DFT results

At the optB86b-vdW level, NbOBr2 (C2) shows a mean atomic volume of 22.9 Å³/atom.